crystal & space group & system & functional & result & measured \\
\hline
AlBP$_{2}$ & #1 & P1-type ordering & GGA-PBEsol & ρ$_{calc}$ 2.623 g/cc; mean nearest-neighbour distance 2.077 Å; unit cell dimension a 6.758 Å; b 6.921 Å; cell length c 7.053 Å & - \\
Cs2MnCl4F2 & I4/mmm & - & r2SCAN+rVV10 & ρ$_{calc}$ 3.52 g/cc; decomposition energy (negative if stable) 30 meV per atom; cohesion energy 3.57 eV/atom & - \\
zinc-blende CdTe & F-43m & +3% uniaxial strain along [001] & GGA-PBEsol & ρ$_{calc}$ 5.768 g/cc; mean nearest-neighbour distance 2.822 Å; shortest Cd–neighbor distance in the first coordination shell 2.822 Å; longest Cd–X distance (X = first-shell neighbor) 2.822 Å; average transverse strain -1.183 % & unstrained CdTe (cubic, F-43m): density = 5.86 g/cm³ \\
K$_{2}$LiAlH$_{3}$F$_{3}$ & #166 & - & r2SCAN+rVV10 & ρ$_{calc}$ 2.38 g/cc; decomposition energy (negative if stable) -1 meV per atom; cohesion energy 3.65 eV/atom & - \\
CaMoN$_{2}$ & #166 & - & a learned potential, which relaxed it where DFT didn't & MLIP-relaxed volume 11.39 Å3/atom; energy of formation from structural optimisation using only a machine-learning force field -0.769 eV/atom; energy above the convex hull after relaxation with a machine-learned potential alone 169 meV per atom & - \\
HfB & #63 & - & GGA-PBE & ρ$_{calc}$ 12.08 g/cc; decomposition energy (negative if stable) 44 meV per atom; cohesion energy 7.04 eV/atom; N(E$_{F}$) 0.48 per eV per atom & HfB (phase not stated): density = 12.8 g/cm³ \\
Na$_{3}$Sm$_{2}$(BO$_{3}$)$_{3}$ & #5 & - & r²SCAN & G-modulus 35.6 GPa; Young's modulus E 95.5 GPa & - \\
Pt$_{2}$Al$_{3}$ & #164 & (0001) plane strained biaxially by -1.5% & GGA-PBE & DOS within ~0.2 eV of E$_{F}$ 0.168 states/eV per atom & - \\